Calculations on CsI7Sb2 (No. 42) with r²SCAN+rVV10 yield a largest principal effective mass of holes of 3.20 mₑ, a vertical energy spacing from the valence band edge to the next band below of 0.27 eV, a minimum interband spacing to the next-higher band over near-edge electron states of 0.00 eV, a minimum energy spacing between the highest and second-highest valence bands near the band edge of 0.02 eV and an averaged effective mass of the heavier carrier type (electron or hole) of 0.42 mₑ.
Calculations on RbLiPtTe2 (rubidium lithium platinum telluride) (No. 11) with HSE06 yield a calculated minimum direct energy gap of 1.92 eV.
With r²SCAN, we obtain for TlPb2Ta3O10 (Pmm2) a mean atomic volume of 15.0 Å³ per atom.
Calculations on the (110) surface of Heusler Pd2TiSn (Fm-3m) with r²SCAN+rVV10 yield a workfunction of 4.49 eV.